Task: estimate the r2SCAN result for Mg5PdAu6 [Immm].
Answer: interband ε2 averaged over 800–2500 nm 39